First-principles data

crystal, symmetry, case, functional, remark, result, measured
tetragonal BaMoO4, -, substitutional Y impurity at the Ba site (YBa), r²SCAN with HSE06 band edges, further charges may be stable, (+/0) defect level above the top of the valence band 4.29 eV; (+/0) defect level below the bottom of the conduction band 1.29 eV, -
Bi6ZnO8(SO4)2, C2, -, DFT-r2SCAN, -, maximum longitudinal piezoelectric modulus e 1.29 C/m²; highest longitudinal piezoelectric charge constant d 13.6 pC/N; highest shear-mode piezoelectric charge coefficient 21.6 pC/N; absolute value of the hydrostatic piezoelectric charge coefficient 15.8 pC/N; effective g_33 along the optimum direction 60.7 mV m/N; max. coupling kt² 7.9 %, -
NaSrAs, P-62m, -, r²SCAN+rVV10, -, root-mean-square displacement of Na along one axis at 298 K 0.121 angstrom; root-mean-square displacement of Sr along one axis at 298 K 0.105 angstrom; root-mean-square displacement of As along one axis at 298 K 0.097 angstrom, -
Ca6As3P, P21/c, -, r²SCAN + SOC, -, energy separation of the spin-split valence bands 0.00 meV; coefficient α of the SOC-induced valence-band spin splitting 0.00 eV Å; conduction-band spin splitting 0.00 meV; linear spin-splitting coefficient of the conduction band 0.00 eV Å, -
KSn2Se4, Cm, 119Sn Mössbauer spectrum, r²SCAN+rVV10, -, mean isomer shift δ with respect to CaSnO3 or SnO2 1.99 mm/s, -
Y4Ru2Ag, R-3m, -, DFT-r2SCAN, -, shear modulus of elasticity 28.1 GPa; elastic modulus 76.0 GPa; Poisson's coefficient ν 0.35; mass per unit volume 6.83 g/cm3; K 84.8 GPa; universal elastic anisotropy index 1.3, -
Sc3Zr3PdTe2, P-62m, -, DFT-r2SCAN, -, ε′(633 nm) -0.17; imaginary part of the relative permittivity at 633 nm 21, -
Ti5Sn2, C2/m, -, DFT-r2SCAN, -, Ti-3d N(E_F) per eV per Ti atom 0.90; Sn-5s N(E_F) per eV per Sn atom 0.013; Sn-5p N(E_F) per eV per Sn atom 0.13, -
Ca2MgRh2Sn3, Cm, -, DFT-r2SCAN, -, 44 component of the elastic stiffness tensor in Voigt notation 58.5 GPa; 55 component of the elastic stiffness tensor in Voigt notation 35.6 GPa; 66 component of the elastic stiffness tensor in Voigt notation 30.3 GPa; 15 component of the elastic stiffness tensor in Voigt notation 1.8 GPa; 25 component of the elastic stiffness tensor in Voigt notation 2.3 GPa; 35 component of the elastic stiffness tensor in Voigt notation 0.8 GPa, -
Fr2NbSCl5, I4mm, -, r²SCAN+rVV10, -, energy separation ΔE to the next valence band 0.00 eV, -
penroseite (NiSe2), -, -, DFT-HSE06, -, computed minimum direct energy gap 1.90 eV, -
Na2ZnU2(C2O4)6·4H2O, P-1, -, r²SCAN+U, -, distance to the convex hull 46 meV per atom; mass per unit volume 3.37 g/cm3, -
amorphous La0.2Al0.2O0.6, -, "B in an interstitial position (B_i), arithmetic mean over sites", DFT-r2SCAN, the same calculation in HSE06 failed its lab check; a learned potential made the glass, (3+/2+) defect level above the top of the valence band 3.40 eV; (2+/+) defect level above the top of the valence band 2.73 eV; (3+/+) defect level above the top of the valence band 3.06 eV, -
Zr2Nb4C3As3, C2/c, -, DFT-r2SCAN, -, Fermi-level density of states 0.25 per eV per atom, -
C6H6NO8PrS, P-1, -, r²SCAN+rVV10, -, vibrational free energy F_vib at T = 50 K 170 meV per atom; vibrational free energy F_vib at T = 100 K 169 meV per atom; vibrational free energy F_vib at T = 200 K 163 meV per atom; vibrational free energy F_vib at T = 298 K 152 meV per atom; vibrational free energy F_vib at T = 600 K 98 meV per atom; vibrational free energy F_vib at T = 1000 K -17 meV per atom, -
HoAsS, Pnma, -, DFT-r2SCAN, -, As-site V_zz -30.3 ×10²¹ V/m²; asymmetry parameter η of the As EFG tensor 0.16; As quadrupolar coupling constant C_Q (absolute value) 228 MHz; highest ν_NQR(As) 114 MHz; S-site V_zz -2.60 ×10²¹ V/m²; asymmetry parameter η of the S EFG tensor 0.14, -
CrRh12Ir3, P4/mmm, -, DFT-r2SCAN, -, net spin moment 0.1 μB per atom, -
FeTiSbO6, P-31c, -, r²SCAN+U, -, O quadrupolar coupling constant C_Q (absolute value) 4.82 MHz; highest ν_NQR(O) 1.29 MHz, -
KBaMnO4, Pnma, -, r²SCAN+U, -, Ba quadrupolar coupling constant C_Q (absolute value) 58.9 MHz; highest ν_NQR(Ba) 32.0 MHz; Mn-site V_zz 0.49 ×10²¹ V/m²; asymmetry parameter η of the Mn EFG tensor 0.97; Mn quadrupolar coupling constant C_Q (absolute value) 3.95 MHz; highest ν_NQR(Mn) 1.05 MHz, -
B1 LiCl, -, -, revPBE+D3, -, longitudinal wave velocity v_l 5.83 km s⁻¹; S-wave velocity V_S 3.57 km s⁻¹; T_Debye 468 K, "longitudinal speed of sound = 5.17 km/s (rock salt, 300 K, Hill average of measured single-crystal constants, ultrasonic pulse), transverse speed of sound = 3.108 km/s (rock salt, 300 K, Hill average of measured single-crystal constants, ultrasonic pulse), Debye temperature = 422 K"
double perovskite Ba2YTaO6, Fm-3m, p-type conduction, HSE06 + SOC, -, largest ratio of power factor to scattering time at room temperature 35 ×10¹⁰ W/(m K² s); largest ratio of power factor to scattering time at 600 K 62 ×10¹⁰ W/(m K² s); largest ratio of power factor to scattering time at 900 K 76 ×10¹⁰ W/(m K² s), -
BaAg2Zn2, I4/mmm, "substitutional Ga impurity at the Zn site (GaZn), 1 in every 10 substituted", DFT-r2SCAN, -, electronic DOS in a window of about ±0.4 eV centered on the Fermi energy 0.481 states/eV per atom, -
Ti3InN, Cmmm, "neutral interstitial N (N_i), 30 atoms/cell", DFT-PBEsol, -, electronic DOS in a window of about ±0.4 eV centered on the Fermi energy 0.650 states/eV per atom, -
CdSb2, Pna21, -, r²SCAN and r²SCAN+rVV10, -, total (electronic + ionic) dielectric constant 13, -
β-Ge3N4, P63/m, interstitial Ge (Ge_i), DD-RSH-CAM, further charges may be stable, (+/0) defect level above the top of the valence band 4.26 eV; (+/0) defect level below the bottom of the conduction band 0.17 eV, -
LaTe2, Pma2, -, PBEsol + SOC, -, superconducting gap Δ 0.15 meV; relative spread of the superconducting gap 130 %; London penetration length 55 nm; SC coherence length (ξ) 960 nm; phonon-enhanced Sommerfeld coefficient 2.3 mJ/(K² mol of formula units); electronic density of states N(E_F) for both spin directions 0.21 per eV per atom, -
Co2ZnSi(001), P4/mmm, -, DFT-r2SCAN, -, surface formation energy 2.0 J/m², -
film of monoclinic TaSe3 (001) on tetragonal NiSi3P4 (100), -, -, r²SCAN+rVV10, -, minimum atom–atom distance between film and substrate 2.33 angstrom; interfacial dipole shift 0.529 eV, -
Ti2MnIr, P4/mmm, -, DFT-r2SCAN, -, Ti-3d N(E_F) per eV per Ti atom 0.17; Mn-3d N(E_F) per eV per Mn atom 0.18; Ir-5d N(E_F) per eV per Ir atom 0.059, -
BaCaPt, P4/nmm, -, DFT-r2SCAN, -, DOS(E_F) (with SOC) 0.39 per eV per atom, -
γ-SrRh2As2(101), -, 15.2 Å thick film, DFT-PBEsol, -, electronic DOS in a window of about ±0.2 eV centered on the Fermi energy 0.409 states/eV per atom, -
LaB2C, Pbam, -, DFT-r2SCAN, -, number of 2p electrons per carbon atom in filled states 3.3; C 2p-band center vs. E_F (occupied states) -4.62 eV, -